{"compound": "Ir1 Mg3 O6", "space_group": "R-3, rhombohedral", "method": "DFT-PBEsol", "cell volume V (hexagonal axes) [Å³]": 647.6, "number of formula units Z": 6}
{"compound": "KLiRhF6", "space_group": "P312", "method": "DFT (r2SCAN)", "cell volume V (9 atoms) [Å³]": 136.2}
{"compound": "O8 Pd3 Zn2", "space_group": "C2/m, monoclinic", "method": "DFT (r2SCAN)", "unit-cell volume [Å³]": 293.6, "number of atoms in the cell": 26}
{"compound": "Y2Zn3Al", "space_group": "Cm", "method": "HISS", "cell volume V (Z = 2) [Å³]": 244.8}
{"compound": "Ge2 Si3 Sn1", "space_group": "Cm, monoclinic", "method": "DFT (r2SCAN)", "unit cell volume [Å³]": 556.3, "number of atoms in the cell": 24}
{"compound": "alpha-NbPt3", "method": "DFT (r2SCAN)", "unit-cell volume [Å³]": 125.1, "number of atoms in the cell": 8, "volume per atom [Å³]": 15.64}
{"compound": "Au1 Cu1 Ni2", "space_group": "Cmmm, orthorhombic", "method": "PET-OMat-S (machine-learned potential)", "unit cell volume (8 atoms) [Å³]": 103.0}
{"compound": "C9H6CrO3", "space_group": "P2_1/m, monoclinic", "method": "r2SCAN+rVV10", "unit cell volume [Å³]": 401.3, "number of formula units Z": 2, "volume per atom [Å³]": 10.56}
{"compound": "In3 Rh2 Zr3", "space_group": "P-62m, hexagonal", "method": "PET-OMAD-S (machine-learned potential)", "unit-cell volume (8 atoms) [Å³]": 155.9}
{"compound": "Pd", "space_group": "Fm-3m", "method": "SCAN", "cell volume [Å³]": 59.38, "number of atoms in the cell": 4}
{"compound": "LuGaO3", "space_group": "R-3c", "method": "MS0", "cell volume V (hexagonal axes, Z = 6) [Å³]": 322.3, "volume per atom [Å³]": 10.74}
{"compound": "Fe1 Pb2 Rh4 Zn1", "space_group": "P4/mmm, tetragonal", "method": "DFT-PBEsol", "volume of the unit cell [Å³]": 123.6, "number of formula units Z": 1}
{"compound": "P4 S5", "space_group": "P2_1, monoclinic", "method": "r2SCAN+D4", "conventional cell volume [Å³]": 442.4, "number of formula units Z": 2, "volume per atom [Å³]": 24.58}
{"compound": "VTaNbC3", "space_group": "Imm2", "method": "PET-MAD-S 1.6 (machine-learned potential)", "cell volume (12 atoms) [Å³]": 126.2, "volume per atom [Å³]": 10.51}
{"compound": "Au1 Li1 Mg1 Zr1", "space_group": "F-43m, cubic", "method": "DFT (r2SCAN)", "volume of the unit cell [Å³]": 284.3, "number of formula units Z": 4, "volume per atom [Å³]": 17.77}
{"compound": "Hf2 Pt1 Se8 Sn1", "space_group": "P3m1, trigonal", "method": "rVV10", "volume of the conventional unit cell (Z = 1) [Å³]": 302.7}